Calculated properties

According to r2SCAN, AgBa₂Ir₃Sn₄ (space group P4̄m2, no. 115) has an intraband plasma frequency of 3.33 eV, an rms Fermi velocity ⟨v_F²⟩^(1/2) of 3.69 ×10⁵ m/s, a product of electrical resistivity ρ and carrier mean free path λ of 18.0 ×10⁻¹⁶ Ω m², a minimum plasma energy ħω_p of 1.85 eV, a largest principal plasma frequency of 3.86 eV and a ρλ product along the best axis of 13.6 ×10⁻¹⁶ Ω m².

At the r2SCAN level, BSbSc₃ (space group Pm3̄m, no. 221) shows an intraband plasma frequency of 3.01 eV, an rms Fermi velocity ⟨v_F²⟩^(1/2) of 3.62 ×10⁵ m/s and a product of electrical resistivity ρ and carrier mean free path λ of 20.4 ×10⁻¹⁶ Ω m².

According to r2SCAN, B₂La₃Pt₇ (space group R3̄m, no. 166) has an intraband plasma frequency of 3.26 eV, an rms Fermi velocity ⟨v_F²⟩^(1/2) of 4.46 ×10⁵ m/s, a product of electrical resistivity ρ and carrier mean free path λ of 21.5 ×10⁻¹⁶ Ω m², a minimum plasma energy ħω_p of 2.87 eV, a largest principal plasma frequency of 3.93 eV and a ρλ product along the best axis of 15.7 ×10⁻¹⁶ Ω m².

At the r2SCAN level, Al₂Mg₃Y₃Zn (space group P6̄2m, no. 189) shows an intraband plasma frequency of 2.53 eV, an rms Fermi velocity ⟨v_F²⟩^(1/2) of 3.39 ×10⁵ m/s, a product of electrical resistivity ρ and carrier mean free path λ of 30.6 ×10⁻¹⁶ Ω m², a minimum plasma energy ħω_p of 1.79 eV, a largest principal plasma frequency of 3.58 eV and a ρλ product along the best axis of 15.7 ×10⁻¹⁶ Ω m².

According to r2SCAN, Nb₄Rh₅Ti (space group P4/mmm, no. 123) has an intraband plasma frequency of 5.91 eV, an rms Fermi velocity ⟨v_F²⟩^(1/2) of 5.40 ×10⁵ m/s, a product of electrical resistivity ρ and carrier mean free path λ of 8.08 ×10⁻¹⁶ Ω m², a minimum plasma energy ħω_p of 5.18 eV, a largest principal plasma frequency of 6.24 eV and a ρλ product along the best axis of 7.27 ×10⁻¹⁶ Ω m².

According to r2SCAN, CoGaMnRu (space group F4̄3m, no. 216) has an intraband plasma frequency of 3.08 eV, an rms Fermi velocity ⟨v_F²⟩^(1/2) of 3.37 ×10⁵ m/s and a product of electrical resistivity ρ and carrier mean free path λ of 19.0 ×10⁻¹⁶ Ω m².

At the r2SCAN level, FePt₉Sc₂ (space group P4/mmm, no. 123) shows an intraband plasma frequency of 4.11 eV, an rms Fermi velocity ⟨v_F²⟩^(1/2) of 4.00 ×10⁵ m/s, a product of electrical resistivity ρ and carrier mean free path λ of 12.9 ×10⁻¹⁶ Ω m², a minimum plasma energy ħω_p of 3.52 eV, a largest principal plasma frequency of 4.38 eV and a ρλ product along the best axis of 11.4 ×10⁻¹⁶ Ω m².

At the r²SCAN+rVV10 level, BaBi₄Sr (space group Pm, no. 6) shows an intraband plasma frequency of 1.63 eV, an rms Fermi velocity ⟨v_F²⟩^(1/2) of 4.64 ×10⁵ m/s, a product of electrical resistivity ρ and carrier mean free path λ of 94.4 ×10⁻¹⁶ Ω m², a minimum plasma energy ħω_p of 0.93 eV, a largest principal plasma frequency of 2.16 eV and a ρλ product along the best axis of 59.1 ×10⁻¹⁶ Ω m².